Simulation summary

Within r2SCAN, Fe3Al4 [I4/mmm] (remark: metallic, and in good metals electrons carry most of the heat) is found to have a bulk over shear modulus of 1.51, a longitudinal sound speed of 7.17 km/s, a transverse sound speed of 4.25 km/s, a mean sound speed of 4.71 km/s, a Debye temperature of 601 K and a minimum lattice thermal conductivity of 1.6 W/(m K).
Within r2SCAN, orthorhombic Au2Ir4B3 [Amm2] is found to have a volume of 12.6 Å³/atom.
Within r2SCAN with HSE06 band edges, a vacant platinum site in rhombohedral Pt2RbS3 [R-3m] (Wyckoff 9e, fractional coordinates (0.5, 0, 0), defect formation energy minimized over allowed chemical potentials) (remark: further charges may be stable) is found to have a formation energy with Fermi level at valence band top (charge +2) of 0.37 eV, a formation energy with Fermi level at valence band top (charge 0) of 1.44 eV, a formation energy with Fermi level at valence band top (charge -1) of 2.50 eV and a formation energy with Fermi level at valence band top (charge -2) of 3.93 eV.
triclinic C6H10Cl4N4Pt [P-1] (P = 3 GPa) was studied in HSE06+D3, where its longest distance from Pt to its first shell of neighbours equals 2.289 Å and its change in volume equals -14.54 %.
CeUZn2Sb2O2 [P4mm] was studied in r2SCAN, where its magnetisation equals 0.28 T and its spin polarisation at Fermi level equals 78 %.
TaS3 [C2/m] was studied in G₀W₀@r2SCAN, where its lifetime of electrons at 2 eV by G0W0 equals 4.8 fs, its inelastic mean free path of electrons at 2 eV by G0W0 equals 0.8 nm, its inelastic mean free path of electrons at 5 eV by G0W0 equals 0.6 nm, its lifetime of holes at 2 eV by G0W0 equals 9.6 fs and its inelastic mean free path of holes at 2 eV by G0W0 equals 2.0 nm.
Within r2SCAN, tetragonal In3ZnMg4 [P4/mmm] is found to have a nearest neighbours (Mg–Zn) of 2.85 Å and a nearest neighbours (Mg–In) of 3.16 Å.
Within r2SCAN + SOC, tetragonal ZnVZr2 [P4/mmm] is found to have an orbital moments (spins along c, V) of -0.044 μB and an orbital moments (spins along a, V) of -0.039 μB.
Within HSE06 + SOC, holes in HgBeS2 [I-42d] is found to have a highest power factor over relaxation time (with a coefficient of at least 100 microvolt per K, 300 K) of 16 ×10¹⁰ W/(m K² s).
Within r2SCAN+rVV10, rhombohedral FeY7Cl12 [R-3] is found to have a bulk over shear modulus of 1.86, a longitudinal sound speed of 3.27 km/s, a transverse sound speed of 1.83 km/s, a mean sound speed of 2.04 km/s, a Debye temperature of 202 K and a minimum lattice thermal conductivity of 0.43 W/(m K).
Within r2SCAN, orthorhombic InPt3Pd [Pnma] is found to have a quadrupole coupling size (In) of 28.9 MHz and a highest NQR line (In) of 4.81 MHz.
rhombohedral LiSbF6(0001) [R-3] (outermost layer half a plane of Li, subsurface 3 F, from the bulk band edges) was studied in HSE06, where its surface ionization energy equals 11.09 eV.
orthorhombic CrTaP(210) [Pnma] (outermost layer P, subsurface Ta) was studied in r2SCAN, where its work function equals 4.37 eV.
KAg2SbS3 [P-1] was studied in r2SCAN shifted to the HSE06 gap, where its refractive index at long wavelengths equals 2.47, its electronic permittivity equals 6.10, its refractive index at 589 nm equals 2.69, its birefringence at long wavelengths equals 0.175, its birefringence at 589 nm equals 0.243 and its onset of direct absorption at 1 per μm equals 2.74 eV.
Within r2SCAN, tetragonal HgAg2O4 [I41/a] is found to have an energy above hull of 40 meV/atom, a cohesive energy of 2.68 eV/atom, a density of 8.89 g/cm³ and a formation energy with spin-orbit coupling of -0.166 eV/atom.
MgPt6Sn [P4/mmm] was studied in r2SCAN (remark: metallic, and in good metals electrons carry most of the heat), where its electronic thermal conductivity by Wiedemann Franz at 300 K equals 26 W/(m K), its bulk over shear modulus equals 2.81, its longitudinal sound speed equals 4.27 km/s, its transverse sound speed equals 2.10 km/s, its mean sound speed equals 2.36 km/s, its Debye temperature equals 280 K and its minimum lattice thermal conductivity equals 0.75 W/(m K).